Calculated properties

Cu6LuO8Br (Fm-3m, cubic) by r²SCAN -> magnetic moment 0.12 μ_B/atom
Sr2FeReO6 (I4/m) by BLYP (remark: doubtful) -> magnetic moment 0.30 μ_B/atom [expt.: saturation moment per atom = 0.26 μB (double perovskite, 4.2 K, at 5 T)]
Cu3Ag5F12 (P-62m, hexagonal) by r²SCAN -> magnetic moment 0.20 μ_B/atom
NiFe4 (Fmmm, orthorhombic) by r²SCAN -> magnetic moment 2.29 μ_B/atom [expt.: Fe0.8Ni0.2 (alloy): saturation moment per atom = 2.22 μB]